Computed values

Calculations on Gd3NbO7 (100) on LaSb5O12 (10-14) with r2SCAN+rVV10 yield a minimum distance across the interface d_min of 1.93 angstrom.
Calculations on Tc (10-10) on LiTa3O8 (010) with r2SCAN+rVV10 yield a minimum distance across the interface d_min of 2.01 angstrom and an interface dipole of -0.67 eV.
Calculations on P-3m1 TiTe2(0001) on P42/m La2Pd2O5(100) with r2SCAN+rVV10 yield a minimum distance across the interface d_min of 2.01 angstrom and an interface dipole of 1.60 eV.
With r2SCAN+rVV10, we obtain for F-43m CdSe(100) on I-42d CuInTe2(001), fit 2 a closest atomic contact across the interface of 2.43 angstrom.
Calculations on PtSn (10-10) on CaF2 (111) with r2SCAN+rVV10 yield a minimum distance across the interface d_min of 2.46 angstrom and an interface dipole of 0.78 eV.
With r2SCAN+rVV10, we obtain for hexagonal La (0001) on cubic C (111) a minimum distance across the interface d_min of 2.32 angstrom.
With r2SCAN+rVV10, we obtain for Ni3S2 (01-12) on ferroelectric orthorhombic HfO2 (110) a minimum distance across the interface d_min of 1.89 angstrom and an interface dipole of 1.68 eV.
With r2SCAN+rVV10, we obtain for Ag (111) on Na3As (0001) a minimum distance across the interface d_min of 2.64 angstrom and an interface dipole of 2.53 eV.
With r2SCAN+rVV10, we obtain for Zr (0001) on Cu2SiSe3 (010) a minimum distance across the interface d_min of 2.56 angstrom and an interface dipole of -0.443 eV.
With r2SCAN+rVV10, we obtain for Sr2In2O5 (100) on MgO (100) a minimum distance across the interface d_min of 1.99 angstrom.
With r2SCAN+rVV10, we obtain for Ga (111) on Ag2BaGeS4 (110) a minimum distance across the interface d_min of 2.36 angstrom and an interface dipole of 0.262 eV.
Calculations on TaTe2 (20-1) on Sr4As2O (001) with r2SCAN+rVV10 yield a minimum distance across the interface d_min of 3.31 angstrom and an interface dipole of 1.59 eV.